DFT results

Compound; Symmetry; System; Method; Remark; Result
Fr2PtSe2; Immm; -; r2SCAN+rVV10 shifted to the HSE06 gap; -; "long-wavelength refractive index 2.45; high-frequency dielectric constant 6.01; real refractive index (589 nm) 2.68; birefringence in the long-wavelength limit 0.561; Δn at 589 nm 0.800; photon energy at which the direct absorption coefficient reaches 1 μm⁻¹ 2.51 eV"
Pd2Sn; Pnma, #62; neutral palladium monovacancy (V_Pd), site 4c at 0.17 0.25 0.56, Pd-rich; r2SCAN; -; "defect formation energy (no ionic relaxation) 1.10 eV; variation of the total magnetic moment 0.0 Bohr magnetons"
SrCa2As2; P-3m1, #164; +1.2% biaxial strain in the (0001) plane; r2SCAN; -; strain along the (0001) plane normal -1.345 %
SrRu2O6; P6_3/mcm, #193; -; r2SCAN; -; magnetic moment per atom 0.00 μ_B/atom
CaYCo4P4; P4/mmm; -; r2SCAN; -; "Vzz at the Ca nucleus -0.87 ×10²¹ V/m²; η of the EFG at Ca 0.00; magnitude of the Ca quadrupole coupling constant 0.859 MHz; highest nuclear quadrupole resonance frequency of calcium 0.184 MHz; Vzz at the Y nucleus -2.33 ×10²¹ V/m²; η of the EFG at Y 0.00"
K3ScSb2O6; P-3m1, #164; -; r2SCAN; without LO-TO splitting; highest phonon wavenumber at q = 0 (without LO–TO splitting) 803 1/cm
(010)-oriented MnGa2TeO8 surface; Cmmm, #65; outermost layer 2 O, subsurface MnGa2TeO4; r2SCAN+U; -; change in distance of the outermost O atoms from the slab midplane on relaxation 0.03 angstrom
NpHBr6; C2/m, #12; -; r2SCAN+rVV10; -; magnetic moment per atom 0.00 μ_B/atom
Ti5Ge3; I4/mcm; -; r2SCAN; -; "mean atoms-in-molecules (AIM) basin volume for Ti 12.3 Å3; mean atoms-in-molecules (AIM) basin volume for Ge 22.3 Å3"
RuAuP; F-43m, #216; -; r2SCAN; -; "C44 28.80 GPa; Poisson's ratio from the Hill-averaged bulk and shear moduli 0.414; polycrystalline longitudinal elastic wave velocity vl 4.543 km s⁻¹; speed of sound (shear waves, polycrystal) 1.742 km s⁻¹; θD^el 236.3 K"
Sr2ZnPtO6; I4/m, #87; -; r2SCAN; -; "number of electrons in occupied 3d states per Zn atom 9.9; barycentre of the filled part of the Zn 3d band referenced to the Fermi energy -4.88 eV; number of electrons in occupied 5d states per Pt atom 7.1; barycentre of the filled part of the Pt 5d band referenced to the Fermi energy -5.20 eV; number of electrons in occupied 2p states per O atom 5.1; barycentre of the filled part of the O 2p band referenced to the Fermi energy -2.60 eV"
BaFe2(P2O7)F2; Pmmn, #59; -; r2SCAN+U shifted to the HSE06 gap; -; "RI at 589 nm (along a) 1.68; n (E ∥ b, λ = 589 nm) 1.65; index of refraction along c at a wavelength of 589 nm 1.66"
Ti4Ni2C; Fd-3m; -; r2SCAN; -; "Ti 3d partial density of states at the Fermi level per eV per Ti atom 1.09; Ni 3d partial density of states at the Fermi level per eV per Ni atom 0.60; C 2p partial density of states at the Fermi level per eV per C atom 0.046"
C4H4BrCsN2O3; P2_1/c, #14; -; r2SCAN+rVV10; -; "first moment of the normalized cesium partial phonon density of states 61 1/cm; first moment of the normalized carbon partial phonon density of states 937 1/cm; first moment of the normalized oxygen partial phonon density of states 495 1/cm; first moment of the normalized nitrogen partial phonon density of states 751 1/cm; first moment of the normalized hydrogen partial phonon density of states 1672 1/cm; first moment of the normalized bromine partial phonon density of states 77 1/cm"
Sc3TiIn4; P4/mmm; -; r2SCAN; -; "400–700 nm absorption cross section per volume of a sphere in water in the small-particle limit 15 μm²/μm³; 700–1350 nm absorption cross section per volume of a sphere in water in the small-particle limit 6.8 μm²/μm³"
CdSO4·H2O; P21/c; -; r2SCAN; -; "first moment of the normalized cadmium partial phonon density of states 117 1/cm; first moment of the normalized hydrogen partial phonon density of states 1699 1/cm; first moment of the normalized sulfur partial phonon density of states 677 1/cm; first moment of the normalized oxygen partial phonon density of states 488 1/cm"
Ba3YPd2O9; P6_3/mmc, #194; -; r2SCAN; -; magnetic moment per atom 0.07 μ_B/atom
Ba2LaMoO6; C2/m, #12; -; r2SCAN+U; -; "Néel point 26 K; magnetic ordering temperature in the mean-field approximation 40 K; ΘCW -36 K; bandwidth of spin-wave excitations 23 meV; spin-wave velocity along the fastest direction 14 km s⁻¹; minimum spin-wave velocity 2.9 km s⁻¹"
monolayer PtS2 on Ni(100); -; -; r2SCAN+rVV10; the sheet didn't stay whole; "Wad (unrelaxed) 2.12 J m-2; interface distance d 1.87 angstrom; contact work function 5.07 eV; change in vacuum level upon adsorption of the 2D material 0.279 eV"
MgGeO3 ilmenite; -; germanium monovacancy (V_Ge), in the growth that favours it most; r2SCAN with HSE06 band edges; -; "E_form at the VBM (q = +1) 5.59 eV; E_form at the VBM (q = 0) 7.54 eV; E_form at the VBM (q = -3) 15.68 eV; E_form at the VBM (q = -4) 20.22 eV"
TlBiP2S6; P2_1, #4; at 300 K; r2SCAN; -; "frequency at which the normalised accumulated lattice thermal conductivity reaches 50% 18 1/cm; frequency at which the normalised accumulated lattice thermal conductivity reaches 90% 55 1/cm"
GeV2I6; C2/m, #12; -; r2SCAN+U+rVV10; -; cell volume per atom 33.7 A^3/atom
Rb3NdTm2Se6; C2/m, #12; -; r2SCAN+rVV10 shifted to the HSE06 gap; -; "long-wavelength refractive index 2.27; high-frequency dielectric constant 5.13; real refractive index (589 nm) 2.41; birefringence in the long-wavelength limit 0.108; Δn at 589 nm 0.150; Abbe's number 11"
HfZr3C2Sb2; P3m1, #156; -; r2SCAN; -; ρλ product along the least favorable axis 20.7 ×10⁻¹⁶ Ω m²
(100)-oriented GaAl3N4 surface; Pmn2_1, #31; outermost layer Al2N2, subsurface GaAlN2, from the bulk band edges; r2SCAN; -; surface ionization energy 6.16 eV
BaScMgSn2; I-4m2; -; r2SCAN; -; "magnitude of the Sc quadrupole coupling constant 4.99 MHz; highest nuclear quadrupole resonance frequency of scandium 1.07 MHz; Vzz at the Mg nucleus 0.68 ×10²¹ V/m²; η of the EFG at Mg 0.00; magnitude of the Mg quadrupole coupling constant 3.27 MHz; highest nuclear quadrupole resonance frequency of magnesium 0.982 MHz"
BaGaN; Cm, #8; -; r2SCAN; -; "shortest N–N distance 1.24 angstrom; shortest Ga–Ga distance 2.50 angstrom; nearest-neighbour Ba–N distance 2.73 angstrom"
LaCu3Pd4O12; Im-3, #204; -; r2SCAN; -; cell volume per atom 10.7 A^3/atom
Li8HfO6; R-3, #148; -; r2SCAN shifted to the HSE06 gap; -; "long-wavelength refractive index 1.74; high-frequency dielectric constant 3.03; real refractive index (589 nm) 1.76; birefringence in the long-wavelength limit 0.026; Δn at 589 nm 0.028; Abbe's number 52"
ThCo2P2; P4/nmm, #129; -; r2SCAN; -; "modulus of rigidity (G) 105 GPa; Young's modulus (Y) 264 GPa; lateral contraction ratio ν 0.26; ρ 9.32 g/cm3; bulk modulus −V(∂P/∂V) 181 GPa; elastic anisotropy (universal index) 0.17"
LiInGeO4; Pnma; electrons; HSE06 + SOC; -; "maximum S²σ/τ at 600 K 6.7 ×10¹⁰ W/(m K² s); maximum S²σ/τ at 900 K 12 ×10¹⁰ W/(m K² s)"
La2RuAgN; P4/mmm, #123; -; r2SCAN; -; "spectral width of the hyperbolic regime 0.00 eV; average interband ε₂ between 800 and 2500 nm 27"